Computed values

At the DFT (PBEsol) level, CdMg2Bi2 in P-3m1 shows a cell volume (5 atoms) of 140.9 Å³.

According to r2SCAN+rVV10, LiScS2 in No. 166 has a cell volume (hexagonal axes, Z = 3) of 212.3 Å³.

At the DFT (r2SCAN) level, Rh2VIn in No. 123 shows a cell volume (4 atoms) of 60.24 Å³.

At the DFT (r2SCAN) level, MoTc6Ge in No. 123 shows a cell volume (Z = 1) of 115.7 Å³.